Computed values

Calculations on tetragonal CrMoCo8 [P4/m, #83] with DFT (PBEsol) (remark: doubtful; another spin order may be lower) yield a net moment per formula unit of 6.90 μB. With r2SCAN meta-GGA, we obtain for trigonal Y7BeIr16O48 [P31m, #157] (remark: the magnetic order is undecided) a magnetic moment of 6.96 μB/formula unit. Calculations on orthorhombic Rb2WSe4 [Pnma, #62] with HSE06 hybrid DFT yield a magnetic moment of 0.00 μB per formula unit. Calculations on orthorhombic TiRh2 [Cmmm, #65] with r2SCAN meta-GGA yield a net magnetic moment per formula unit of 0.00 μB. Calculations on Li2CdFeF6 [P1] with r2SCAN+U yield a total spin moment of 4.0 μB/formula unit. With DFT (PBEsol), we obtain for rhombohedral LaScRu2O6 [R3, #146] (remark: another spin order may be lower) a net moment per formula unit of 1.98 μB. Calculations on CrRu2Si [Fm-3m] with r2SCAN meta-GGA (remark: not the ground state) yield a net magnetic moment of 2.00 μB per formula unit. With r2SCAN meta-GGA, we obtain for PdSb2 [Pa-3] a magnetic moment of 0.00 μB per formula unit.